{"formula": "HgCdTe2(100) [P-4m2] [zincblende (110)] grown on ZnS(110) [F-43m]", "xc": "r²SCAN+rVV10", "ideal work of separation [J m-2]": 0.27, "shortest distance across the interface [Å]": 2.65, "interface dipole potential step ΔV [eV]": -0.41}
{"formula": "AcH2(110) [Fm-3m] grown on HfTe2(0001) [P-3m1]", "xc": "r²SCAN+rVV10", "ideal work of separation [J m-2]": 1.05, "shortest distance across the interface [Å]": 3.20, "Φ(AcH2) − Φ(HfTe2) [eV]": -3.17}
{"formula": "BeO(11-20) [P63mc] grown on RbCl(110) [Fm-3m]", "xc": "r²SCAN+rVV10", "ideal work of separation [J m-2]": 0.399, "shortest distance across the interface [Å]": 2.27, "interface dipole potential step ΔV [eV]": 1.20}
{"formula": "CoSi2(110) [Fm-3m] grown on BiVO4(010) [Pbcn]", "xc": "r²SCAN+rVV10", "remark": "this method failed a lab check: work of separation", "ideal work of separation [J m-2]": 1.13}
{"formula": "YIr2(111) [Fd-3m] grown on PdTe(0001) [P63/mmc]", "xc": "r²SCAN+rVV10", "ideal work of separation [J m-2]": 2.85, "shortest distance across the interface [Å]": 2.53}
{"formula": "LaNi2(110) [Fd-3m] grown on TiAlN2(001) [P4/mmm] [rock salt (100)]", "xc": "r²SCAN+rVV10", "ideal work of separation [J m-2]": 2.32, "shortest distance across the interface [Å]": 1.91, "Φ(LaNi2) − Φ(TiAlN2) [eV]": 0.63}
{"formula": "P21/m PbTi3O7(001) on P21/c LaTaO4(011), fit 2", "xc": "r²SCAN+rVV10", "ideal work of separation [J m-2]": 1.34, "shortest distance across the interface [Å]": 1.82, "interface dipole potential step ΔV [eV]": 0.227}
{"formula": "Bi2GeTe4(0001) [R-3m] grown on As2S3(010) [P21/c]", "xc": "r²SCAN+rVV10", "ideal work of separation [J m-2]": 0.26, "shortest distance across the interface [Å]": 3.38, "interface dipole potential step ΔV [eV]": -0.10}
{"formula": "Li(110)/Ti2N(110) interface", "xc": "r²SCAN+rVV10", "ideal work of separation [J m-2]": 2.22, "work of adhesion (limited to the metal's work of cohesion) [J m-2]": 1.10, "contact angle θ [°]": 0, "interface distance d_int [Å]": 1.49}
{"formula": "I4/mcm W5Si3(101) on Cmcm TaB(010)", "xc": "r²SCAN+rVV10", "ideal work of separation [J m-2]": 6.40, "shortest distance across the interface [Å]": 2.33, "Φ(W5Si3) − Φ(TaB) [eV]": -0.08}
{"formula": "Fd-3m Gd2Sn2O7(110) on Cmc21 BaMgF4(010)", "xc": "r²SCAN+rVV10", "ideal work of separation [J m-2]": 0.69, "shortest distance across the interface [Å]": 2.17, "interface dipole potential step ΔV [eV]": -0.51}
{"formula": "Na2HgO2(001) [I4/mmm] grown on NaTmS2(0001) [R-3m]", "xc": "r²SCAN+rVV10", "ideal work of separation [J m-2]": 0.58, "shortest distance across the interface [Å]": 2.16, "interface dipole potential step ΔV [eV]": 0.40}
{"formula": "InSb(110) [F-43m] grown on MgO(100) [Fm-3m], lattice match 2", "xc": "r²SCAN+rVV10", "ideal work of separation [J m-2]": 0.257, "shortest distance across the interface [Å]": 3.30, "interface dipole potential step ΔV [eV]": 0.380}
{"formula": "Si3N4(10-10) [P31c] grown on SrN2O6(110) [Pa-3]", "xc": "r²SCAN+rVV10", "ideal work of separation [J m-2]": 1.40, "shortest distance across the interface [Å]": 1.71, "interface dipole potential step ΔV [eV]": -0.126}
{"formula": "P6/mmm MgB2(10-10) on P-3m1 Pd3P2S8(0001)", "xc": "r²SCAN+rVV10", "remark": "this method failed a lab check: work of separation", "ideal work of separation [J m-2]": 0.856}
{"formula": "YGe(001) [Cmcm] grown on BaSrTi2O6(100) [I4mm] [perovskite (110)]", "xc": "r²SCAN+rVV10", "remark": "this method failed a lab check: work of separation", "ideal work of separation [J m-2]": 1.61}
{"formula": "Fm-3m SrF2(111) on R-3m RbSmO2(0001)", "xc": "r²SCAN+rVV10", "ideal work of separation [J m-2]": 0.133, "shortest distance across the interface [Å]": 3.06, "interface dipole potential step ΔV [eV]": 0.129}
{"formula": "Mg(0001) [P63/mmc] grown on RuAl2(001) [Fddd]", "xc": "r²SCAN+rVV10", "remark": "this method failed a lab check: work of separation", "ideal work of separation [J m-2]": 2.09}
{"formula": "Sc(0001) on MoO2(010) (tugarinovite structure)", "xc": "r²SCAN+rVV10", "remark": "this method failed its lab check", "ideal work of separation [J m-2]": 3.93, "work of adhesion (limited to the metal's work of cohesion) [J m-2]": 3.00, "contact angle θ [°]": 0}
{"formula": "Fm-3m Pt(111) on P21/c La2SiO5(010), fit 2", "xc": "r²SCAN+rVV10", "remark": "this method failed a lab check: work of separation", "ideal work of separation [J m-2]": 1.02}
{"formula": "RbDyS2(10-14) [R-3m] grown on PbSe(110) [Fm-3m]", "xc": "r²SCAN+rVV10", "ideal work of separation [J m-2]": 0.465, "shortest distance across the interface [Å]": 2.94, "interface dipole potential step ΔV [eV]": -0.718}
{"formula": "Pm-3m TiIr3(110) on Fd-3m MgAl2O4(110)", "xc": "r²SCAN+rVV10", "remark": "this method failed a lab check: work of separation", "ideal work of separation [J m-2]": 2.06}
{"formula": "K(110)/Sc2O3(110) interface", "xc": "r²SCAN+rVV10", "remark": "this method failed a lab check: a work of adhesion's change between two substrates", "ideal work of separation [J m-2]": 0.50, "work of adhesion (limited to the metal's work of cohesion) [J m-2]": 0.26, "contact angle θ [°]": 0}
{"formula": "Bi(0001)/TiC(001) interface", "xc": "r²SCAN+rVV10", "ideal work of separation [J m-2]": 0.630, "work of adhesion (limited to the metal's work of cohesion) [J m-2]": 0.622, "interface distance d_int [Å]": 2.70}
{"formula": "PtF4(110) [Fdd2] grown on SrWO4(101) [I41/a]", "xc": "r²SCAN+rVV10", "ideal work of separation [J m-2]": 1.26, "shortest distance across the interface [Å]": 1.96, "interface dipole potential step ΔV [eV]": 2.48}
{"formula": "Pt2Si3(10-10) [P63/mmc] grown on HfSe3(101) [P21/m]", "xc": "r²SCAN+rVV10", "remark": "this method failed a lab check: work of separation", "ideal work of separation [J m-2]": 1.03}
{"formula": "Rh2P(100) [Fm-3m] grown on ZnTe(100) [F-43m]", "xc": "r²SCAN+rVV10", "remark": "this method failed a lab check: work of separation", "ideal work of separation [J m-2]": 2.34}
{"formula": "P21/c La2SiO5(10-1) on P2/c MgWO4(110)", "xc": "r²SCAN+rVV10", "ideal work of separation [J m-2]": 1.03, "shortest distance across the interface [Å]": 1.91, "interface dipole potential step ΔV [eV]": -0.428}
{"formula": "Ge2Sb2Te5(0001) [P-3m1] grown on KPrS2(0001) [R-3m]", "xc": "r²SCAN+rVV10", "ideal work of separation [J m-2]": 0.231, "shortest distance across the interface [Å]": 3.65, "interface dipole potential step ΔV [eV]": 1.53}
{"formula": "MoP(10-11) [P-6m2] grown on Co(111) [Fm-3m]", "xc": "r²SCAN+rVV10", "ideal work of separation [J m-2]": 4.15, "shortest distance across the interface [Å]": 2.32, "Φ(MoP) − Φ(Co) [eV]": -0.908}
{"formula": "Im-3m Nb(110) on P-4m2 Ga2AsP(100) [zincblende (110)]", "xc": "r²SCAN+rVV10", "remark": "this method failed a lab check: work of separation", "ideal work of separation [J m-2]": 2.72}
{"formula": "W(100) [Im-3m] grown on Te(10-10) [P3121]", "xc": "r²SCAN+rVV10", "remark": "this method failed a lab check: work of separation", "ideal work of separation [J m-2]": 3.37}